Simulation summary

Q: What does PET-OMat-S (machine-learned potential) give for VCr$_2$C$_2$ [Cmc2$_1$]?
A: The cell volume is 184.5 Å³ and the number of formula units Z is 4.

Q: What does r2SCAN give for LiAc$_4$AgO$_8$ [Cmmm]?
A: The unit cell volume is 453.9 Å³ and the number of atoms in the cell is 28.

Q: What does PBEsol give for CsVAs$_2$Se$_7$ [C2]?
A: The unit-cell volume is 639.2 Å³ and the number of atoms in the cell is 22.

Q: What does PBEsol give for Ga$_4$AlP$_2$Bi$_3$ [R3m]?
A: The cell volume V (hexagonal axes, Z = 3) is 802.6 Å³.

Task: estimate the EAM (force field) result for Co$_3$Ni$_2$ [R$\bar{3}$m].
Answer: volume of the conventional unit cell (hexagonal axes, 15 atoms) 165.9 Å³

Q: What does PBE give for PuVB$_4$ [Cmmm]?
A: The cell volume (24 atoms) is 241.2 Å³.

Task: estimate the PET-OMAD-S (machine-learned potential) result for HfSnSe$_4$ [I$\bar{4}$].
Answer: volume of the conventional unit cell 366.4 Å³ and number of formula units Z 2

Q: What does PBEsol give for La$_2$Cu [C2/m]?
A: The cell volume V (Z = 4) is 334.9 Å³.

Q: What does PET-OMAD-S (machine-learned potential) give for Hg2PbS2Se [I-4m2]?
A: The unit cell volume is 353.1 Å³ and the number of atoms in the cell is 12.

Q: What does rSCAN give for MoNi$_3$ [P6$_3$/mmc]?
A: The unit cell volume is 92.47 Å³, the number of formula units Z is 2 and the volume per atom is 11.56 Å³.

Task: estimate the PBEsol result for ordered Mg$_{0.5}$Zn$_{0.5}$O [P$\bar{4}$m2].
Answer: cell volume V (4 atoms) 47.28 Å³

Task: estimate the LDA result for Sb$_2$S$_3$ [C2/m].
Answer: cell volume 458.1 Å³ and number of formula units Z 4

Q: What does N12 give for BeHg$_4$Se$_5$ [I$\bar{4}$]?
A: The conventional cell volume (Z = 2) is 524.9 Å³.

Q: What does PBE give for Ag [I4/mmm]?
A: The unit cell volume (2 atoms) is 35.92 Å³.

Task: estimate the r2SCAN result for Pb$_3$Cd$_2$Se$_5$ [R$\bar{3}$m].
Answer: unit cell volume (hexagonal axes, 30 atoms) 801.8 Å³ and volume per atom 26.73 Å³

Task: estimate the LDA result for Mg$_4$CoCu$_3$ [P4/mmm].
Answer: unit cell volume (Z = 1) 111.6 Å³